Q: What does DFT (r2SCAN) give for CaPd3P [Aea2]?
A: The E_hull is 0.0 meV atom⁻¹, the cohesive energy per atom is 4.41 eV/atom, the DOS at the Fermi level is 0.29 per eV per atom, the Sommerfeld parameter γ from the bare DOS at E_F is 3.40 mJ/(mol K²) and the calculated density is 7.27 g/cm³.